According to r2SCAN+U, CrSnO4 (No. 14) has a calculated min. direct gap of 0.41 eV and a calculated band gap in the presence of spin-orbit coupling of 0.34 eV.
At the r2SCAN+rVV10 level, C20H22CuO4 (No. 2) shows an E above hull of 184 meV/atom, an E_coh per atom of 4.89 eV atom⁻¹ and a crystal density of 1.53 g/cm3.